First-principles data

## MgZnBe2Te4 (Pc), Sb_Te
r2SCAN, against HSE06's band edges results
E_A − E_V of the dopant: 0.83 eV
deepest defect level measured from the nearest band edge: 0.83 eV